Compound & Symmetry & Theory & Remark & Result \\
\hline
Heusler AlPd₂Hf & - & LDA & - & unit cell volume 250.3 Å³; number of atoms in the cell 16; volume per atom 15.65 Å³ \\
AlSiCN & R3m & r2SCAN+D4 & - & unit cell volume (hexagonal axes, Z = 3) 123.8 Å³ \\
HgZnBe2Te4 & Pc & r2SCAN+rVV10 & - & unit cell volume (16 atoms) 422.2 Å³ \\
monoclinic HgLiB₃O₆ & P2₁ & HSE06 & - & unit cell volume 268.8 Å³; number of atoms in the cell 22 \\
orthorhombic CaO₂ & Cmcm & PET-OMat-S (machine-learned potential) & - & unit cell volume 174.6 Å³; number of atoms in the cell 12 \\
cubic Cd₃Pd₂Rh₂Tb & Pn-3m & r2SCAN & - & unit cell volume (16 atoms) 277.6 Å³; volume per atom 17.35 Å³ \\
C40 TaSi₂ & P6₄22 & r2SCAN & - & unit cell volume (Z = 3) 129.7 Å³; volume per atom 14.41 Å³ \\
monoclinic PbGeSiO₆ & P2 & r2SCAN & - & unit cell volume 158.0 Å³; number of formula units Z 1; volume per atom 17.55 Å³ \\
monoclinic Ga₂Y & C2/m & PET-OMAD-S (machine-learned potential) & - & unit cell volume 244.6 Å³; number of atoms in the cell 12; volume per atom 20.38 Å³ \\
tetragonal CuSrGe₂Si & I4mm & SevenNet-0 (machine-learned potential) & - & unit cell volume 195.9 Å³; number of formula units Z 2; volume per atom 19.59 Å³ \\
hexagonal NbLiNa₂O₄ & P-6m2 & MACE-MPA-0 (machine-learned potential) & - & unit cell volume 102.9 Å³; number of formula units Z 1 \\
rhombohedral CuRb₂Cs₃SbP & R3m & PBEsol & - & unit cell volume (hexagonal axes, Z = 3) 888.4 Å³ \\
BaV2F6 & P-31m & HSE06 & not the ground state & unit cell volume 147.3 Å³; number of atoms in the cell 9 \\
monoclinic IrTeS₂ & C2/m & PBEsol & - & unit cell volume (8 atoms) 168.3 Å³; volume per atom 21.04 Å³ \\
orthorhombic Mn₂LaSr₃O₈ & Amm2 & r2SCAN & - & unit cell volume 368.5 Å³; number of formula units Z 2 \\
cubic CoMn₂Si & F-43m & SOGGA & - & unit cell volume 169.6 Å³; number of atoms in the cell 16; volume per atom 10.60 Å³ \\
tetragonal ScSiGeTaO₈ & I-4m2 & SevenNet-0+D3(BJ) (machine-learned potential) & - & unit cell volume 262.8 Å³; number of atoms in the cell 24 \\
Pt2NiAl & P4/mmm & PBE & - & unit cell volume 55.44 Å³; number of formula units Z 1; volume per atom 13.86 Å³ \\
SnPtS2SeTe & Cm & optB88-vdW & - & unit cell volume 289.7 Å³; number of formula units Z 2 \\
trigonal GaScPAs & P3m1 & PW91 & - & unit cell volume 100.7 Å³; number of atoms in the cell 4 \\
rhombohedral TiSiC₂ & R3m & PET-OMAD-S (machine-learned potential) & - & unit cell volume (hexagonal axes) 139.7 Å³; number of atoms in the cell 12 \\
tetragonal NbAlO₄ & I4₁md & r2SCAN & - & unit cell volume 247.2 Å³; number of atoms in the cell 24; volume per atom 10.30 Å³ \\
hexagonal CoCN₂ & P6₃/mmc & HSE06 & - & unit cell volume 70.69 Å³; number of atoms in the cell 8; volume per atom 8.836 Å³ \\
monoclinic Ca₂Sr₅Ba₅ & C2/m & r2SCAN & - & unit cell volume (24 atoms) 1381 Å³ \\